First-principles data

BaMg2Zn2Sn2 in R-3m | r²SCAN | barium 5d density of states at the Fermi energy per eV per barium atom: 0.44 | zinc 3d density of states at the Fermi energy per eV per zinc atom: 0.005 | tin 5s density of states at the Fermi energy per eV per tin atom: 0.011 | tin 5p density of states at the Fermi energy per eV per tin atom: 0.18
rhombohedral Sc₂BiP in R-3m, no. 166 | r²SCAN | scandium 3d density of states at the Fermi energy per eV per scandium atom: 0.37 | bismuth 6s density of states at the Fermi energy per eV per bismuth atom: 0.001 | bismuth 6p density of states at the Fermi energy per eV per bismuth atom: 0.26 | phosphorus 3p density of states at the Fermi energy per eV per phosphorus atom: 0.052
monoclinic Ni₂Ir in C2/m, no. 12 | r²SCAN | nickel 3d density of states at the Fermi energy per eV per nickel atom: 1.09 | iridium 5d density of states at the Fermi energy per eV per iridium atom: 1.09
orthorhombic Tl₂Ra₂Ca₂Cu₃O₁₀ in Imm2, no. 44 | r2SCAN+U | thallium 6s density of states at the Fermi energy per eV per thallium atom: 0.029 | thallium 6p density of states at the Fermi energy per eV per thallium atom: 0.006 | radium 6d density of states at the Fermi energy per eV per radium atom: 0.001 | calcium 3d density of states at the Fermi energy per eV per calcium atom: 0.001 | copper 3d density of states at the Fermi energy per eV per copper atom: 0.020 | oxygen 2p density of states at the Fermi energy per eV per oxygen atom: 0.039
tetragonal Ca₂Cu₃ZnAs₄ in P-4m2, no. 115 | r²SCAN | calcium 3d density of states at the Fermi energy per eV per calcium atom: 0.072 | copper 3d density of states at the Fermi energy per eV per copper atom: 0.069 | zinc 3d density of states at the Fermi energy per eV per zinc atom: 0.002 | arsenic 4s density of states at the Fermi energy per eV per arsenic atom: 0.021 | arsenic 4p density of states at the Fermi energy per eV per arsenic atom: 0.18
monoclinic V₁₀Fe in C2/m, no. 12 | r²SCAN | vanadium 3d density of states at the Fermi energy per eV per vanadium atom: 1.01 | iron 3d density of states at the Fermi energy per eV per iron atom: 0.46
Mg3Au3Ga8 in Immm | r²SCAN | gold 5d density of states at the Fermi energy per eV per gold atom: 0.057 | gallium 4s density of states at the Fermi energy per eV per gallium atom: 0.056 | gallium 4p density of states at the Fermi energy per eV per gallium atom: 0.18
orthorhombic TiNbPt₂ in Cmmm, no. 65 | r²SCAN | titanium 3d density of states at the Fermi energy per eV per titanium atom: 0.67 | niobium 4d density of states at the Fermi energy per eV per niobium atom: 0.89 | platinum 5d density of states at the Fermi energy per eV per platinum atom: 0.25
cubic Ag₃HfS₄ in P-43m, no. 215 | r2SCAN+rVV10 | silver 4d density of states at the Fermi energy per eV per silver atom: 0.51 | hafnium 5d density of states at the Fermi energy per eV per hafnium atom: 0.086 | sulfur 3p density of states at the Fermi energy per eV per sulfur atom: 0.96
cubic Ir₂CuGe in Fm-3m, no. 225 | r²SCAN | iridium 5d density of states at the Fermi energy per eV per iridium atom: 0.38 | copper 3d density of states at the Fermi energy per eV per copper atom: 0.17 | germanium 4s density of states at the Fermi energy per eV per germanium atom: 0.036 | germanium 4p density of states at the Fermi energy per eV per germanium atom: 0.085
orthorhombic CeAu₄Si₂ in Cmmm, no. 65 | r²SCAN | cerium 5d density of states at the Fermi energy per eV per cerium atom: 0.38 | cerium 4f density of states at the Fermi energy per eV per cerium atom: 0.56 | gold 5d density of states at the Fermi energy per eV per gold atom: 0.077 | silicon 3p density of states at the Fermi energy per eV per silicon atom: 0.24
monoclinic Ba₄SnTeI₂ in P2/m, no. 10 | r2SCAN+rVV10 | barium 5d density of states at the Fermi energy per eV per barium atom: 0.14 | tin 5s density of states at the Fermi energy per eV per tin atom: 0.00 | tin 5p density of states at the Fermi energy per eV per tin atom: 0.39 | tellurium 5s density of states at the Fermi energy per eV per tellurium atom: 0.00 | tellurium 5p density of states at the Fermi energy per eV per tellurium atom: 0.002 | iodine 5p density of states at the Fermi energy per eV per iodine atom: 0.005
monoclinic FeNiPt₃ in C2/c, no. 15 | r²SCAN | iron 3d density of states at the Fermi energy per eV per iron atom: 0.62 | nickel 3d density of states at the Fermi energy per eV per nickel atom: 1.29 | platinum 5d density of states at the Fermi energy per eV per platinum atom: 0.53
monoclinic LaGaAl in C2/m, no. 12 | r²SCAN | lanthanum 5d density of states at the Fermi energy per eV per lanthanum atom: 0.67 | lanthanum 4f density of states at the Fermi energy per eV per lanthanum atom: 0.079 | gallium 4s density of states at the Fermi energy per eV per gallium atom: 0.031 | gallium 4p density of states at the Fermi energy per eV per gallium atom: 0.26 | aluminum 3p density of states at the Fermi energy per eV per aluminum atom: 0.18
orthorhombic La₆MgNi₂ in Immm, no. 71 | r²SCAN | lanthanum 5d density of states at the Fermi energy per eV per lanthanum atom: 0.82 | lanthanum 4f density of states at the Fermi energy per eV per lanthanum atom: 0.089 | nickel 3d density of states at the Fermi energy per eV per nickel atom: 0.25
ScAl2Ge in P4/mmm | r²SCAN | scandium 3d density of states at the Fermi energy per eV per scandium atom: 0.48 | aluminum 3p density of states at the Fermi energy per eV per aluminum atom: 0.24 | germanium 4s density of states at the Fermi energy per eV per germanium atom: 0.091 | germanium 4p density of states at the Fermi energy per eV per germanium atom: 0.17
Bi2RuO6 in P42/mnm | r²SCAN | bismuth 6s density of states at the Fermi energy per eV per bismuth atom: 0.14 | bismuth 6p density of states at the Fermi energy per eV per bismuth atom: 0.034 | ruthenium 4d density of states at the Fermi energy per eV per ruthenium atom: 0.45 | oxygen 2p density of states at the Fermi energy per eV per oxygen atom: 0.17
trigonal FeRhSbO₆ in P-31c, no. 163 | r2SCAN+U | iron 3d density of states at the Fermi energy per eV per iron atom: 0.037 | rhodium 4d density of states at the Fermi energy per eV per rhodium atom: 1.08 | antimony 5s density of states at the Fermi energy per eV per antimony atom: 0.012 | antimony 5p density of states at the Fermi energy per eV per antimony atom: 0.014 | oxygen 2p density of states at the Fermi energy per eV per oxygen atom: 0.17
orthorhombic Sc₅Rh₆Ga in Immm, no. 71 | r²SCAN | scandium 3d density of states at the Fermi energy per eV per scandium atom: 0.18 | rhodium 4d density of states at the Fermi energy per eV per rhodium atom: 0.14 | gallium 4s density of states at the Fermi energy per eV per gallium atom: 0.020 | gallium 4p density of states at the Fermi energy per eV per gallium atom: 0.27
Ta2VTe2Se4 in P3m1 | r2SCAN+rVV10 | tantalum 5d density of states at the Fermi energy per eV per tantalum atom: 0.93 | vanadium 3d density of states at the Fermi energy per eV per vanadium atom: 0.25 | tellurium 5s density of states at the Fermi energy per eV per tellurium atom: 0.001 | tellurium 5p density of states at the Fermi energy per eV per tellurium atom: 0.065 | selenium 4p density of states at the Fermi energy per eV per selenium atom: 0.11
monoclinic Sr₂Ag₃In in Cm, no. 8 | r²SCAN | strontium 4d density of states at the Fermi energy per eV per strontium atom: 0.64 | silver 4d density of states at the Fermi energy per eV per silver atom: 0.044 | indium 5s density of states at the Fermi energy per eV per indium atom: 0.042 | indium 5p density of states at the Fermi energy per eV per indium atom: 1.44
orthorhombic LaIn₂ in Imma, no. 74 | r²SCAN | lanthanum 5d density of states at the Fermi energy per eV per lanthanum atom: 0.74 | lanthanum 4f density of states at the Fermi energy per eV per lanthanum atom: 0.068 | indium 5s density of states at the Fermi energy per eV per indium atom: 0.030 | indium 5p density of states at the Fermi energy per eV per indium atom: 0.19
La2Al2Ge3 in C2/m | r²SCAN | lanthanum 5d density of states at the Fermi energy per eV per lanthanum atom: 0.92 | lanthanum 4f density of states at the Fermi energy per eV per lanthanum atom: 0.11 | aluminum 3p density of states at the Fermi energy per eV per aluminum atom: 0.18 | germanium 4s density of states at the Fermi energy per eV per germanium atom: 0.034 | germanium 4p density of states at the Fermi energy per eV per germanium atom: 0.22
tetragonal La₂Co₃RhAs₄ in P-4m2, no. 115 | r²SCAN | lanthanum 5d density of states at the Fermi energy per eV per lanthanum atom: 0.42 | lanthanum 4f density of states at the Fermi energy per eV per lanthanum atom: 0.077 | cobalt 3d density of states at the Fermi energy per eV per cobalt atom: 0.61 | rhodium 4d density of states at the Fermi energy per eV per rhodium atom: 0.43 | arsenic 4s density of states at the Fermi energy per eV per arsenic atom: 0.018 | arsenic 4p density of states at the Fermi energy per eV per arsenic atom: 0.21
orthorhombic Ba₃Sn₅ in Cmcm, no. 63 | r²SCAN | barium 5d density of states at the Fermi energy per eV per barium atom: 0.51 | tin 5s density of states at the Fermi energy per eV per tin atom: 0.019 | tin 5p density of states at the Fermi energy per eV per tin atom: 0.38
ZrCrSi in P4/nmm | r²SCAN | zirconium 4d density of states at the Fermi energy per eV per zirconium atom: 0.47 | chromium 3d density of states at the Fermi energy per eV per chromium atom: 0.40 | silicon 3p density of states at the Fermi energy per eV per silicon atom: 0.14
orthorhombic ErIrGe in Pnma, no. 62 | r²SCAN | erbium 5d density of states at the Fermi energy per eV per erbium atom: 0.32 | iridium 5d density of states at the Fermi energy per eV per iridium atom: 0.29 | germanium 4s density of states at the Fermi energy per eV per germanium atom: 0.026 | germanium 4p density of states at the Fermi energy per eV per germanium atom: 0.19
rhombohedral Ca₂MgNi₉ in R-3m, no. 166 | r²SCAN | calcium 3d density of states at the Fermi energy per eV per calcium atom: 0.18 | nickel 3d density of states at the Fermi energy per eV per nickel atom: 0.76
La2Pd4BiAs3 in P-4m2 | r²SCAN | arsenic 4p density of states at the Fermi energy per eV per arsenic atom: 0.58
hexagonal CaMg₁₄Ti in P-6m2, no. 187 | r²SCAN | calcium 3d density of states at the Fermi energy per eV per calcium atom: 0.89 | titanium 3d density of states at the Fermi energy per eV per titanium atom: 2.21
Ca3Ag9Ga2 in Immm | r²SCAN | calcium 3d density of states at the Fermi energy per eV per calcium atom: 0.35 | silver 4d density of states at the Fermi energy per eV per silver atom: 0.042 | gallium 4s density of states at the Fermi energy per eV per gallium atom: 0.057 | gallium 4p density of states at the Fermi energy per eV per gallium atom: 0.74
LaYNi2 in Pmc21 | r²SCAN | lanthanum 5d density of states at the Fermi energy per eV per lanthanum atom: 0.73 | lanthanum 4f density of states at the Fermi energy per eV per lanthanum atom: 0.081 | yttrium 4d density of states at the Fermi energy per eV per yttrium atom: 0.73 | nickel 3d density of states at the Fermi energy per eV per nickel atom: 0.27